| Compound | Space group | System | Theory | Remark | Result |
|---|---|---|---|---|---|
| ZnO (zinc oxide) | - | diffusion of interstitial argon, q=0 | RPA+ on HSE06's orbitals | this method missed its lab check | activation energy for migration in the (0 0 1) plane 0.73 eV |
| BeO | P63mc | La migration by the interstitial mechanism, wurtzite, charge +3 | DFT (r2SCAN) | - | E_mig for 3D diffusion 2.94 eV |
| SiGe | - | V migration by the interstitial mechanism, ordered zinc-blende, charge +2, unpaired electrons: 3 | RPA+ on HSE06's orbitals | - | barrier to long-range migration in 3D 1.46 eV |
| β-gallium oxide | - | diffusion of interstitial tin, q=+2 | RPA+ on HSE06's orbitals | this method missed its lab check | migration energy Em parallel to [0 1 0] 1.13 eV |